Simulation summary

DFT-PBE run on orthorhombic PbHgSSe in Pmm2, no. 25 finished: cell volume V = 134.9 Å³, number of atoms in the cell = 4
rigid-ion Morse (force field) run on Ba2TiSnO6 in P4/mmm finished: cell volume V = 134.2 Å³, number of atoms in the cell = 10
r2SCAN+rVV10 run on tetragonal BaAg2AuZn in I4mm, no. 107 finished: cell volume V = 230.7 Å³, number of formula units Z = 2
MACE-MPA-0 (machine-learned potential) run on La2Pd2Ag in Cmmm finished: cell volume V (Z = 2) = 251.2 Å³
DFT-r2SCAN run on zircon LuVO4 finished: cell volume V = 308.2 Å³, number of formula units Z = 4, volume per atom = 12.84 Å³
DFT-PBEsol run on monoclinic Ca3Ga2O6 in P2_1/c, no. 14 finished: cell volume V = 330.2 Å³, number of formula units Z = 2
PBE+U run on monoclinic MgYV2O6 in P2_1, no. 4 finished: cell volume V = 218.6 Å³, number of atoms in the cell = 20, volume per atom = 10.93 Å³
DFT-PBEsol run on rhombohedral Mg7Se5Te2 in R3m, no. 160 finished: cell volume V (hexagonal axes, 42 atoms) = 1179 Å³, volume per atom = 28.08 Å³